First-principles data

CuGd₂KSe₄ (space group Cmcm) by r2SCAN+rVV10 => root-mean-square displacement of K along one axis at 0 K 0.064 Å, root-mean-square displacement of Gd along one axis at 0 K 0.035 Å, root-mean-square displacement of Cu along one axis at 0 K 0.052 Å, root-mean-square displacement of Se along one axis at 0 K 0.043 Å
Cu₂HgSe₂SiTe₂ (space group C2) by r2SCAN+rVV10 => root-mean-square displacement of Cu along one axis at 0 K 0.054 Å, root-mean-square displacement of Hg along one axis at 0 K 0.044 Å, root-mean-square displacement of Si along one axis at 0 K 0.050 Å, root-mean-square displacement of Te along one axis at 0 K 0.039 Å, root-mean-square displacement of Se along one axis at 0 K 0.043 Å
S₈TiZr₃ (space group R3̄m) by r2SCAN+rVV10 => root-mean-square displacement of Zr along one axis at 0 K 0.044 Å, root-mean-square displacement of Ti along one axis at 0 K 0.052 Å, root-mean-square displacement of S along one axis at 0 K 0.051 Å
CsKNaSb (space group P3̄m1) by r2SCAN+rVV10 => root-mean-square displacement of Cs along one axis at 0 K 0.052 Å, root-mean-square displacement of K along one axis at 0 K 0.070 Å, root-mean-square displacement of Na along one axis at 0 K 0.080 Å, root-mean-square displacement of Sb along one axis at 0 K 0.047 Å
O₄SeZn (space group Cmcm) by DFT (r2SCAN) => root-mean-square displacement of Zn along one axis at 0 K 0.046 Å, root-mean-square displacement of Se along one axis at 0 K 0.035 Å, root-mean-square displacement of O along one axis at 0 K 0.059 Å
Y2Si2O7 (space group Pnma) by DFT (r2SCAN) => root-mean-square displacement of Y along one axis at 0 K 0.035 Å, root-mean-square displacement of Si along one axis at 0 K 0.040 Å, root-mean-square displacement of O along one axis at 0 K 0.056 Å
F₆MgMo (space group R3̄) by r2SCAN+U => root-mean-square displacement of Mg along one axis at 0 K 0.052 Å, root-mean-square displacement of Mo along one axis at 0 K 0.036 Å, root-mean-square displacement of F along one axis at 0 K 0.067 Å
CaB4O7 (space group Pmn21) by DFT (r2SCAN) => root-mean-square displacement of Ca along one axis at 0 K 0.053 Å, root-mean-square displacement of B along one axis at 0 K 0.048 Å, root-mean-square displacement of O along one axis at 0 K 0.048 Å
Sr3GaP3 (space group Cmce) by r2SCAN+rVV10 => root-mean-square displacement of Sr along one axis at 0 K 0.044 Å, root-mean-square displacement of Ga along one axis at 0 K 0.042 Å, root-mean-square displacement of P along one axis at 0 K 0.054 Å
MgN₂Ti (space group Pnma) by DFT (r2SCAN) => root-mean-square displacement of Mg along one axis at 0 K 0.048 Å, root-mean-square displacement of Ti along one axis at 0 K 0.038 Å, root-mean-square displacement of N along one axis at 0 K 0.052 Å
Br₆Pb₂Pd (space group P2₁/c) by r2SCAN+rVV10 => root-mean-square displacement of Pb along one axis at 0 K 0.044 Å, root-mean-square displacement of Pd along one axis at 0 K 0.042 Å, root-mean-square displacement of Br along one axis at 0 K 0.052 Å
fluorcaphite (Ca₄FO₁₂P₃Sr) by DFT (r2SCAN) => root-mean-square displacement of Sr along one axis at 0 K 0.039 Å, root-mean-square displacement of Ca along one axis at 0 K 0.049 Å, root-mean-square displacement of P along one axis at 0 K 0.040 Å, root-mean-square displacement of O along one axis at 0 K 0.060 Å, root-mean-square displacement of F along one axis at 0 K 0.069 Å
N₃SiTi₄ (space group P6₃/mmc) by DFT (r2SCAN) => root-mean-square displacement of Ti along one axis at 0 K 0.038 Å, root-mean-square displacement of Si along one axis at 0 K 0.056 Å, root-mean-square displacement of N along one axis at 0 K 0.049 Å
Zn2Ni3O8 (space group P63mc) by r2SCAN+U => root-mean-square displacement of Zn along one axis at 0 K 0.040 Å, root-mean-square displacement of Ni along one axis at 0 K 0.033 Å, root-mean-square displacement of O along one axis at 0 K 0.051 Å
MnO₇P₂Sr (space group P2₁/c) by r2SCAN+U => root-mean-square displacement of Sr along one axis at 0 K 0.041 Å, root-mean-square displacement of Mn along one axis at 0 K 0.046 Å, root-mean-square displacement of P along one axis at 0 K 0.041 Å, root-mean-square displacement of O along one axis at 0 K 0.060 Å
NaNiAsO4 (space group R-3) by r2SCAN+U => root-mean-square displacement of Na along one axis at 0 K 0.086 Å, root-mean-square displacement of Ni along one axis at 0 K 0.040 Å, root-mean-square displacement of As along one axis at 0 K 0.035 Å, root-mean-square displacement of O along one axis at 0 K 0.064 Å
B₂H₄Li₂O₈ (space group P2₁/c) by r2SCAN+rVV10 => root-mean-square displacement of Li along one axis at 0 K 0.086 Å, root-mean-square displacement of H along one axis at 0 K 0.132 Å, root-mean-square displacement of B along one axis at 0 K 0.055 Å, root-mean-square displacement of O along one axis at 0 K 0.059 Å
GaS (space group R3̄m) by r2SCAN+rVV10 => root-mean-square displacement of Ga along one axis at 0 K 0.044 Å, root-mean-square displacement of S along one axis at 0 K 0.051 Å
Mg14MnVO16 (space group P4/mmm) by r2SCAN+U => root-mean-square displacement of Mg along one axis at 0 K 0.047 Å, root-mean-square displacement of Mn along one axis at 0 K 0.039 Å, root-mean-square displacement of V along one axis at 0 K 0.036 Å, root-mean-square displacement of O along one axis at 0 K 0.051 Å
MnN4H8Cl2 (space group C2/m) by r2SCAN+rVV10 => root-mean-square displacement of Mn along one axis at 0 K 0.054 Å, root-mean-square displacement of N along one axis at 0 K 0.070 Å, root-mean-square displacement of H along one axis at 0 K 0.142 Å, root-mean-square displacement of Cl along one axis at 0 K 0.064 Å
FOSc (space group P2₁/c) by DFT (r2SCAN) => root-mean-square displacement of Sc along one axis at 0 K 0.042 Å, root-mean-square displacement of O along one axis at 0 K 0.057 Å, root-mean-square displacement of F along one axis at 0 K 0.062 Å
Sr4Ca3MnO8 (space group R-3m) by r2SCAN+U => root-mean-square displacement of Sr along one axis at 0 K 0.038 Å, root-mean-square displacement of Ca along one axis at 0 K 0.046 Å, root-mean-square displacement of Mn along one axis at 0 K 0.062 Å, root-mean-square displacement of O along one axis at 0 K 0.062 Å
FePSe (space group P2₁/c) by DFT (r2SCAN) => root-mean-square displacement of Fe along one axis at 0 K 0.034 Å, root-mean-square displacement of P along one axis at 0 K 0.043 Å, root-mean-square displacement of Se along one axis at 0 K 0.033 Å
O₁₂Pt₂Y₅ (space group C2/m) by DFT (r2SCAN) => root-mean-square displacement of Y along one axis at 0 K 0.035 Å, root-mean-square displacement of Pt along one axis at 0 K 0.025 Å, root-mean-square displacement of O along one axis at 0 K 0.054 Å